Computed values

Formula & System & Method & Remark & Result & expt. \\
\hline
Ge(111)/Ni$_{2}$Ge interface & - & r2SCAN with HSE06 band edges & - & electron barrier 0.527 eV; hole barrier 0.126 eV & - \\
ZnTe(001)/TiSe interface & - & r2SCAN with HSE06 band edges & this method failed its lab check & electron barrier 1.35 eV; hole barrier 0.61 eV & - \\
YB$_{4}$(001)/Ca$_{2}$V$_{2}$O$_{7}$(101) contact & - & r2SCAN+rVV10 with HSE06 band edges & this method failed a lab check: a barrier's change between two metals on one substrate & electron barrier 0.622 eV; hole barrier 3.89 eV & - \\
ZrTe(10-11) (P-6m2)/BaNiO₃(10-10) (P6₃/mmc) interface & - & r2SCAN+rVV10 with HSE06 band edges & this method failed a lab check: a barrier's change between two metals on one substrate & electron barrier 0.59 eV; hole barrier 2.61 eV & - \\
Pd(111)/LaAlO$_{3}$(11−20) stack & - & r2SCAN+rVV10 with HSE06 band edges & - & electron barrier 2.26 eV & - \\
HfSi$_{2}$(010)/tetragonal BaTiO$_{3}$(100) contact & - & r2SCAN+rVV10 with HSE06 band edges & this method failed a lab check: a barrier's change between two metals on one substrate & electron barrier 0.19 eV; hole barrier 3.09 eV & - \\
AlN(000-1)/V$_{2}$C interface & - & r2SCAN with HSE06 band edges & this method failed its lab check & electron barrier 2.27 eV; hole barrier 3.34 eV & - \\
Immm V3B4(112) on R-3m Cs2O(0001) & - & r2SCAN+rVV10 with HSE06 band edges & this method failed a lab check: a barrier's change between two metals on one substrate & electron barrier 1.68 eV; hole barrier 0.59 eV & - \\
phosphorus replacing silicon at the interface between NiSi(001) and Si(001) & 1.12×10¹⁴ per cm² & r2SCAN & an idealized interface; this method failed its lab check & electron barrier 0.53 eV; hole barrier 0.25 eV & - \\
PrPt$_{2}$(100)/CdCN$_{2}$(01-12) contact & - & r2SCAN+rVV10 with HSE06 band edges & this method failed a lab check: a barrier's change between two metals on one substrate; 4f levels left out & electron barrier 1.94 eV; hole barrier 1.66 eV & - \\
a-Ti$_{0.7}$Hf$_{0.3}$O$_{1.71}$N$_{0.19}$/4H-SiC interface & - & r2SCAN with hybrid band edges & a learned potential made the glass; this method failed a lab check: barrier for electrons & electron barrier -0.443 eV & - \\
InGaP$_{2}$(110)/Tm interface & - & r2SCAN with HSE06 band edges & this method failed a lab check: a barrier's change between two contacts on one III–V crystal; this method failed a lab check: a barrier's change between two nitrides or other such compounds on Si or Ge; 4f levels left out & electron barrier 0.70 eV; hole barrier 1.04 eV & - \\
Ti$_{2}$AlN(0001)/AgTaF$_{6}$(001) contact & - & r2SCAN+rVV10 with HSE06 band edges & this method failed a lab check: a barrier's change between two metals on one substrate & electron barrier 1.06 eV; hole barrier 4.14 eV & - \\
Pt(111)/SiO$_{2}$(001) (I-42d) contact, coincidence cell 4 & - & r2SCAN+rVV10 with HSE06 band edges & this method failed a lab check: a barrier's change between two metals on one substrate & electron barrier 4.17 eV; hole barrier 3.66 eV & Pt on SiO2 (amorphous): Schottky barrier for electrons = 4.3 eV (film, internal photoemission) \\
PtSn$_{2}$(111)/SnO(001) contact & - & r2SCAN+rVV10 with HSE06 band edges & this method failed a lab check: a barrier's change between two metals on one substrate & electron barrier -0.09 eV; hole barrier 0.33 eV & - \\
TiSi(001)/Ag$_{2}$GeS$_{3}$(100) contact & - & r2SCAN+rVV10 with HSE06 band edges & this method failed a lab check: a barrier's change between two metals on one substrate & electron barrier 0.98 eV; hole barrier 0.64 eV & - \\
P42/mnm IrO2(100) on I4mm BaSrTi2O6(100) [perovskite (110)] & - & r2SCAN+rVV10 with HSE06 band edges & this method failed a lab check: a barrier's change between two metals on one substrate & electron barrier 0.87 eV; hole barrier 2.44 eV & - \\
Ta$_{2}$Se contact to 1L-SnS & - & r2SCAN+rVV10 with HSE06 band edges & this method failed a lab check: a barrier's change between two contacts, against spectra & electron barrier 0.866 eV; hole barrier 1.272 eV & - \\
Nb(110)/HfSiO$_{4}$(110) contact & - & r2SCAN+rVV10 with HSE06 band edges & this method failed a lab check: a barrier's change between two metals on one substrate & electron barrier 1.95 eV; hole barrier 5.34 eV & - \\
Ta(110)/LiTaO$_{3}$(11−20) stack & - & r2SCAN+rVV10 with HSE06 band edges & - & electron barrier 1.18 eV & - \\
RuAl(110)/MgSiN$_{2}$(100) stack & - & r2SCAN+rVV10 with HSE06 band edges & - & electron barrier 3.12 eV & - \\
MnSi on ZnO(0001) & - & r2SCAN with HSE06 band edges & this method failed its lab check & electron barrier -0.54 eV; hole barrier 3.04 eV & - \\
MoB$_{2}$(10-14)/CaZrO$_{3}$(001) contact & - & r2SCAN+rVV10 with HSE06 band edges & this method failed a lab check: a barrier's change between two metals on one substrate & electron barrier 1.48 eV; hole barrier 4.15 eV & - \\
cubic TaN(100)/hexagonal CdS(11-20) contact & - & r2SCAN+rVV10 with HSE06 band edges & this method failed a lab check: a barrier's change between two metals on one substrate & electron barrier 0.0843 eV; hole barrier 2.11 eV & - \\